First-principles data

formula & symmetry & system & functional & result \\
\hline
BaCu2(AsO4)2 & P21/c & - & HSE06 & theoretical band-gap energy 4.13 eV \\
MgCr3(SO4)6 & R3 & (0001) surface, ending in 3 O over 3 O and 3 S and, on the other side, ending in Cr over MgO3 & r2SCAN & surface energy averaged over both terminations 1.27 J/m²; mean surface stress (f$_{xx}$ + f$_{yy}$)/2 (tension positive) -0.6 N/m \\